NaO6OsSr2(10-1) slab (space group P21/c), terminated by O over O and O by r2SCAN -> γ_surf 0.85 J m-2
CsLi2RbS2 (space group P4mm) by SG4 -> lowest zone-centre optic mode frequency (negative when imaginary) 66.11 cm⁻¹, ε∞ (isotropic average) 4.117, mean long-wavelength refractive index 2.029, double refraction (ne − no) -0.051